{"formula": "Y₆Pb₈OF₃₂", "sg": "#148", "xc": "DFT-r2SCAN", "r2SCAN band gap before spin-orbit correction [eV]": 4.74}
{"formula": "ordered Mg₀.₂₅Hg₀.₅Cd₀.₂₅Se", "sg": "#121", "case": "mobile electrons", "xc": "HSE06 + spin-orbit coupling", "thermoelectric power at 900 K and a carrier density of 1e+18 cm⁻³ [μV K⁻¹]": -352, "thermoelectric power at 900 K and a carrier density of 1e+19 cm⁻³ [μV K⁻¹]": -172}
{"formula": "FeMg₂Na₂H₈", "sg": "#55", "xc": "DFT-r2SCAN", "V/N [Å^3/atom]": 9.7}
{"formula": "PtSeO₃", "sg": "#11", "xc": "r²SCAN+rVV10", "theoretical minimum direct band gap with spin-orbit coupling [eV]": 2.01}
{"formula": "spinel MnFe2O4", "sg": "Fd-3m", "xc": "optB88-vdW", "C33 [GPa]": 202, "C44 [GPa]": 66.3, "C66 [GPa]": 66.3}
{"formula": "LiSr2ReO6", "sg": "I4/m", "xc": "GW (G0W0@r²SCAN)", "QP weight at the VBM": 0.73, "Z(CBM)": 0.78}
{"formula": "monoclinic ZrO2", "sg": "P21/c", "case": "Cl on O's site next to a vacancy of Zr", "xc": "PBE0", "remark": "Cl_O–v_Zr can rearrange into a lower defect; the host may rearrange around v_Zr(-2); v_Zr can rearrange into a lower defect", "E_bind for Cl_O[+] + Va_Zr[2-] ⇌ (Cl_O–Va_Zr)[-] (> 0 is attractive) [eV]": 3.18}
{"formula": "Zr₉Mg₃C₂N₁₀", "sg": "#164", "case": "wavelength: 555, thickness: 200", "xc": "PBEsol, from the optical spectrum", "ħω_p (Drude) [eV]": 4.82}